r2SCAN meta-GGA gives the (211) surface of Sc5Ni3 (P4/ncc) (remark: on (211), C next to Sc, H to Ni and Sc) a barrier to splitting gaseous CH4 in r2SCAN of 0.37 eV, a barrier to splitting adsorbed CH4 in r2SCAN of 0.63 eV, a transition-state energy for splitting CH4 in r2SCAN of 0.37 eV and an energy of CH4's fragments side by side in r2SCAN of -1.26 eV.